Calculated properties

compound & space group & method & result \\
\hline
gray tin (Sn) & - & GGA-PBE & unit cell volume 294.7 Å³; number of atoms in the cell 8 \\
Pb₇SSe₅Te & R3m, rhombohedral & r²SCAN & unit cell volume (hexagonal axes) 1250 Å³; number of atoms in the cell 42 \\
YO₂ & P-1, triclinic & GGA-PBEsol & volume of the unit cell (9 atoms) 118.5 Å³ \\
Cs₃Bi₂I₆Cl₃ & P-3m1, trigonal & MS2 & volume of the conventional unit cell 606.6 Å³; number of formula units Z 1; volume per atom 43.33 Å³ \\